Simulation summary

compound & symmetry & functional & result \\
\hline
SrAg2IrBr8 & P2/m & r2SCAN+rVV10 & total DOS at the Fermi energy calculated with SOC 0.63 per eV per atom \\
Sc5Ni2Te2 & Pnma & r²SCAN & total DOS at the Fermi energy calculated with SOC 0.66 per eV per atom \\
TiIr$_4$Ga$_3$ & Pmma, #51 & r²SCAN & total DOS at the Fermi energy calculated with SOC 0.42 per eV per atom \\
FeRh3Ir12 & P4/mmm & r²SCAN & total DOS at the Fermi energy calculated with SOC 0.88 per eV per atom; cohesive energy including spin-orbit coupling 6.11 eV per atom \\
SrCaPtZn & Amm2, #38 & r²SCAN & total DOS at the Fermi energy calculated with SOC 0.56 per eV per atom \\
LaRhBi$_2$ & C2/c, #15 & r2SCAN+rVV10 & total DOS at the Fermi energy calculated with SOC 0.61 per eV per atom \\
Y$_3$As$_2$Te & P$\bar{3}$m1, #164 & r2SCAN+rVV10 & total DOS at the Fermi energy calculated with SOC 0.23 per eV per atom \\
WFePt$_4$ & P4/mmm, #123 & r²SCAN & total DOS at the Fermi energy calculated with SOC 0.59 per eV per atom; cohesive energy including spin-orbit coupling 5.75 eV per atom \\
Ag$_4$Au$_4$Ga & I4/mmm, #139 & r²SCAN & total DOS at the Fermi energy calculated with SOC 0.27 per eV per atom \\
Mn2PdPt & I4/mmm & r²SCAN & total DOS at the Fermi energy calculated with SOC 0.11 per eV per atom \\
La$_2$CuAu$_4$Ga$_3$ & P$\bar{4}$m2, #115 & r²SCAN & total DOS at the Fermi energy calculated with SOC 0.43 per eV per atom \\
InZr$_3$Te$_6$ & P2$_1$/m, #11 & r2SCAN+rVV10 & total DOS at the Fermi energy calculated with SOC 0.28 per eV per atom \\
IrPdIn$_2$ & Fm$\bar{3}$m, #225 & r²SCAN & total DOS at the Fermi energy calculated with SOC 0.48 per eV per atom \\
GaBi3 & Pm-3m & r2SCAN+rVV10 & total DOS at the Fermi energy calculated with SOC 0.60 per eV per atom \\
Ca$_5$Au$_4$Ga & P4/mmm, #123 & r²SCAN & total DOS at the Fermi energy calculated with SOC 0.60 per eV per atom \\
ThPaO$_4$ & R$\bar{3}$m, #166 & r²SCAN & total DOS at the Fermi energy calculated with SOC 0.36 per eV per atom \\
YAu$_2$Al$_2$ & P4/nmm, #129 & r²SCAN & total DOS at the Fermi energy calculated with SOC 0.40 per eV per atom \\
LaYPt$_{10}$ & Pmmm, #47 & r²SCAN & total DOS at the Fermi energy calculated with SOC 0.65 per eV per atom; cohesive energy including spin-orbit coupling 5.71 eV per atom \\
La$_3$Pt$_2$Ge$_4$ & C2/m, #12 & r²SCAN & total DOS at the Fermi energy calculated with SOC 0.45 per eV per atom \\
Au5In2Sb2 & P-1 & r²SCAN & total DOS at the Fermi energy calculated with SOC 0.37 per eV per atom \\
La$_6$CoIr$_2$Au & R3, #146 & r²SCAN & total DOS at the Fermi energy calculated with SOC 0.75 per eV per atom \\
HfNi$_2$Ga$_5$ & I4/mmm, #139 & r²SCAN & total DOS at the Fermi energy calculated with SOC 0.30 per eV per atom \\
Pt$_{12}$In$_3$Sb & P4/mmm, #123 & r²SCAN & total DOS at the Fermi energy calculated with SOC 0.44 per eV per atom \\
Ti$_3$TaAl$_2$N$_2$ & P3m1, #156 & r²SCAN & total DOS at the Fermi energy calculated with SOC 0.39 per eV per atom; cohesive energy including spin-orbit coupling 5.94 eV per atom \\
Ba$_3$Sc$_2$HfO$_9$ & P$\bar{3}$m1, #164 & r²SCAN & total DOS at the Fermi energy calculated with SOC 0.49 per eV per atom \\
Ta$_4$W$_2$Mo$_3$ & P$\bar{3}$m1, #164 & r²SCAN & total DOS at the Fermi energy calculated with SOC 0.51 per eV per atom \\
Cu2HfIn & P63/mmc & r²SCAN & total DOS at the Fermi energy calculated with SOC 0.31 per eV per atom \\
Ac2BiNiO6 & C2/m & r2SCAN+U & total DOS at the Fermi energy calculated with SOC 0.13 per eV per atom \\
Ni$_{12}$Pt$_3$Al & P4/mmm, #123 & r²SCAN & total DOS at the Fermi energy calculated with SOC 1.13 per eV per atom; cohesive energy including spin-orbit coupling 4.77 eV per atom \\
AgCl$_{8}$Cu$_{2}$Ir & P-1 & r²SCAN & total DOS at the Fermi energy calculated with SOC 0.47 per eV per atom \\
HfZrNb2 & Cmm2 & r²SCAN & total DOS at the Fermi energy calculated with SOC 1.37 per eV per atom; cohesive energy including spin-orbit coupling 5.98 eV per atom \\
ScHf$_4$Rh$_5$ & P4/mmm, #123 & r²SCAN & total DOS at the Fermi energy calculated with SOC 0.83 per eV per atom; cohesive energy including spin-orbit coupling 6.36 eV per atom \\